DFT results

Q: What does r²SCAN give for Li2Zr2Ni2GaAl (P-4m2)?
A: The E_above_hull is 0.0 meV per atom, the cohesive energy per atom is 4.32 eV atom⁻¹ and the density ρ is 6.00 g/cm³.

Q: What does r2SCAN+rVV10 give for Tl2PbAuBr6 (P-1)?
A: The E_above_hull is 93 meV per atom, the cohesive energy per atom is 2.73 eV atom⁻¹, the density ρ is 6.43 g/cm³ and the ΔE_f with SOC is -0.618 eV atom⁻¹.

Q: What does r2SCAN+rVV10 give for Cd2Sn2As3P (C2)?
A: The E_above_hull is 2 meV per atom, the cohesive energy per atom is 2.96 eV atom⁻¹, the density ρ is 5.47 g/cm³ and the ΔE_f with SOC is -0.173 eV atom⁻¹.

Task: estimate the r2SCAN+rVV10 result for RbLiUTe3 (Cmcm).
Answer: E_above_hull 5 meV per atom, cohesive energy per atom 3.84 eV atom⁻¹, density ρ 5.80 g/cm³ and ΔE_f with SOC -1.178 eV atom⁻¹

Q: What does r²SCAN give for Bi2W2O9 (Pbcn)?
A: The E_above_hull is 0.0 meV per atom, the cohesive energy per atom is 5.54 eV atom⁻¹, the density ρ is 8.73 g/cm³ and the ΔE_f with SOC is -1.910 eV atom⁻¹.

Task: estimate the r²SCAN result for LiAlMo2O8 (P-1).
Answer: E_above_hull 0.0 meV per atom, cohesive energy per atom 5.69 eV atom⁻¹ and density ρ 3.92 g/cm³
Experiment gives LiAlMo2O8 (P-1) a density of 3.9 g/cm³ (single crystal).

Q: What does r²SCAN give for Ac3Al5SnO14 (P321)?
A: The E_above_hull is 0.0 meV per atom, the cohesive energy per atom is 6.42 eV atom⁻¹, the density ρ is 6.26 g/cm³ and the ΔE_f with SOC is -3.307 eV atom⁻¹.

Q: What does r2SCAN+rVV10 give for CaYAgTe3 (P21/m)?
A: The E_above_hull is 6 meV per atom, the cohesive energy per atom is 4.23 eV atom⁻¹, the density ρ is 5.77 g/cm³ and the ΔE_f with SOC is -1.351 eV atom⁻¹.